Crystal, Symmetry, Theory, Result
GeNaSe₃V, "P2₁/m, monoclinic", r²SCAN+rVV10, Curie temperature 125 K; mean field temperature 850 K; Curie Weiss temperature 850 K; magnon bandwidth 376 meV
Fe₂O₇PV, "Cm, monoclinic", r²SCAN+U, Curie temperature 13 K; mean field temperature 24 K; Curie Weiss temperature 24 K; magnon bandwidth 6.3 meV; spin wave stiffness 3.8 meV Å²; exchange stiffness 0.10 pJ/m
RbVO(PO₄) (rubidium vanadyl phosphate), "P2₁2₁2₁, orthorhombic", r²SCAN+U, Curie temperature 3.4 K; mean field temperature 5.1 K; Curie Weiss temperature 5.1 K; magnon bandwidth 4.8 meV; spin wave stiffness 9.4 meV Å²; exchange stiffness 0.03 pJ/m
ScTi2W, P4/mmm, r²SCAN, Curie temperature 226 K; mean field temperature 404 K; Curie Weiss temperature 387 K; magnon bandwidth 680 meV